Simulation summary

AlB$_{7}$P$_{8}$ [Imm2] by PBE+D3(BJ) → unit cell volume (32 atoms) 522.4 Å³, volume per atom 16.33 Å³